DFT results

compound & space group & method & highest e_31,f under substrate clamping [C/m2] & maximum thin-film energy harvesting figure of merit [GPa] \\
\hline
Sr₃Sc₄O₉ & R3 & r²SCAN & 0.72 & 1.8 \\